1. Ag-Sn compound AgSn₂ in Fm-3m: PBE volume per atom 26.9 Å^3/atom